## CaMg3Si4O12 [C2]
r2SCAN results
electron Frohlich coupling: 2.09
electron polaron binding: 168 meV
electron polaron mass: 0.70 m_e
hole Frohlich coupling: 7.30
mean longitudinal polar phonon: 78 meV

## orthorhombic LiGeNbO5 [Pnma]
r2SCAN results
electron Frohlich coupling: 4.61
electron polaron binding: 397 meV
hole Frohlich coupling: 4.27
hole polaron binding: 363 meV
mean longitudinal polar phonon: 80 meV